First-principles data

## Ba2Cu2HfSe5 (C2/m, No. 12)
HISS results
hole effective mass (harmonic mean over directions): 0.430 m0

## Cd5PbSSe5 (R3, No. 146)
r2SCAN results
hole effective mass (harmonic mean over directions): 0.992 m0